First-principles data

We ran r2SCAN on orthorhombic Mg$_{2}$HgF$_{6}$ (Pmn2$_{1}$, #31) and found that its net magnetization is 0.00 Bohr magnetons per atom. When cubic ordered Rb$_{0.75}$K$_{0.25}$H (Pm-3m, #221) is calculated with PBEsol, the enthalpy of formation is -0.19 eV per atom.